Simulation summary

With PBEsol+DMFT, we obtain for NiIrGe₄ [P4/mmm] a linear specific heat coefficient γ of 4.866 mJ/(mol K²).

With a learned potential, harmonic, at constant volume, without any electrons' part, on a structure that the potential relaxed and DFT didn't, we obtain for Fe₃CaNa₄P₄O₁₆ [P2₁/c] a harmonic phonon heat capacity at 298 K calculated with a machine-learned potential of 487 J/(mol K).